DFT results

- rhombohedral Bi3 Sb1 Te6 (No. 166), vacancy on the bismuth sublattice: r²SCAN+rVV10 with HSE06 band edges transition level above valence band (+1/-3) 0.18 eV, transition level below conduction band (+1/-3) 0.54 eV
- cubic InP (No. 216), indium-site beryllium: DFT-HSE06 transition level above valence band (0/-1) 0.04 eV, transition level below conduction band (0/-1) 1.37 eV [experiment: InP (F-43m): defect level above the valence band = 41 meV (for Be, acceptor)]
- monoclinic S5 Se1 Sr6 (No. 12), selenium self-interstitial: DFT-HSE06 (remark: further charges may be stable) transition level above valence band (+2/0) 0.38 eV, transition level below conduction band (+2/0) 2.97 eV
- w-AlN, aluminum-site zinc paired with aluminum-site titanium: PBE0 transition level above valence band (+1/0) 0.76 eV, transition level above valence band (0/-1) 4.48 eV
- hexagonal O19 Ta6 Te2 (No. 176), tantalum-site tungsten: DFT-HSE06 transition level above valence band (+1/0) 3.05 eV, transition level below conduction band (+1/0) 1.29 eV, transition level above valence band (0/-1) 3.75 eV, transition level below conduction band (0/-1) 0.59 eV
- monoclinic Cd1 Cu2 Ge1 S2 Te2 (No. 5), cadmium-site lithium: DFT-HSE06 transition level above valence band (0/-1) 0.04 eV, transition level below conduction band (0/-1) 1.01 eV
- orthorhombic In2 O5 Ra2 (No. 46), oxygen self-interstitial: r²SCAN with HSE06 band edges (remark: further charges may be stable) transition level above valence band (-1/-2) 1.05 eV, transition level below conduction band (-1/-2) 0.84 eV
- alpha-V2O5 (No. 59), vanadium-site titanium: DFT-HSE06 transition level above valence band (+2/+1) 1.38 eV, transition level below conduction band (+2/+1) 1.89 eV, transition level above valence band (+1/-1) 1.66 eV, transition level below conduction band (+1/-1) 1.61 eV